Simulation summary

r2SCAN+rVV10 run on Os(0001)/anatase-structured TiO2(001) stack (remark: this method failed a lab check: a work of adhesion's change between two substrates) finished: work of separation = 1.29 J/m², work of adhesion (at most twice the metal's surface energy) = 1.29 J/m², contact angle = 130 degrees
r2SCAN meta-GGA run on glassy Fe-Co-Hf (21 at.% Co and 20 at.% Hf, balance Fe) (remark: a learned potential made the glass) finished: density = 9.92 g/cm³
r2SCAN meta-GGA run on CdPt5Ge (P4/mmm) finished: electrons per atom (filled shells, Pt 5d) = 9.1, band centre from the Fermi level (filled shells, Pt 5d) = -2.90 eV, electrons per atom (filled shells, Cd 4d) = 10, band centre from the Fermi level (filled shells, Cd 4d) = -8.60 eV, electrons per atom (filled shells, Ge 4s) = 1.4, band centre from the Fermi level (filled shells, Ge 4s) = -9.80 eV
r2SCAN meta-GGA run on Ga2CuRh4Cr (P4/mmm) finished: largest spin moment within a sphere = 2.63 μB
r2SCAN+rVV10 run on InSbS (C2/m), at T = 600 K finished: frequency below which heat is carried in 100 nm grains (50%) = 41 cm-1, frequency below which heat is carried in 100 nm grains (90%) = 93 cm-1
r2SCAN meta-GGA run on Ir6RuFe (P4/mmm) finished: formation energy = -0.08 eV per atom
r2SCAN+rVV10, against HSE06's band edges run on AlIn2Sb3 (I-4m2), Fe_{i} finished: defect's donor level, below the conduction-band bottom = 0.18 eV, defect's deepest level, from the nearer band edge = 0.18 eV
BLYP run on PtY2Si, (001) film, thickness ≈ 7 Å, indices referred to the ordered cell, Lu substituted for the outermost Y finished: density of states within about 0.2 eV of the Fermi level = 0.407 states/eV per atom
B3LYP run on YAG (Al5Y3O12) finished: bulk modulus = 178 GPa [observed: bulk modulus 180.3 GPa (garnet)]
r2SCAN meta-GGA run on Pt2ZrY (P21/m) finished: bulk modulus = 136 GPa
r2SCAN meta-GGA run on SnHgCu2Te3Se (Cm) (remark: without scattering by electrons) finished: lattice thermal conductivity along a at 300 K by the Boltzmann equation in r2SCAN = 2.22 W/(m K), lattice thermal conductivity along b at 300 K by the Boltzmann equation in r2SCAN = 2.17 W/(m K), lattice thermal conductivity along c at 300 K by the Boltzmann equation in r2SCAN = 1.88 W/(m K), mean lattice thermal conductivity with one isotope of each element at 300 K by the Boltzmann equation in r2SCAN = 2.03 W/(m K), lattice thermal conductivity in its best direction at 300 K by the Boltzmann equation in r2SCAN = 2.22 W/(m K)
r2SCAN+rVV10 run on Bi2Pt2Ba (I4/mmm) finished: permittivity at 633 nm (ε1) = -5.3, permittivity at 633 nm (ε2) = 11
r2SCAN+D3(BJ) run on C18H4Cl4As4S4 (P-1), under 0.5 GPa (remark: without LO-TO splitting) finished: highest zone-center phonon frequency = 3189 cm⁻¹
r2SCAN meta-GGA run on YCrS3 (Pnma) finished: magnetisation = 0.37 T
CAM-B3LYP run on Ca2MnI6 (P-31m), at 0.5 GPa finished: largest spin moment on one atom = 4.535 μB
HSE06 hybrid DFT run on Cs4HI2Br (P2/m) finished: theoretical least direct gap = 4.30 eV, theoretical band gap with spin-orbit coupling = 4.17 eV, theoretical least direct gap with spin-orbit coupling = 4.29 eV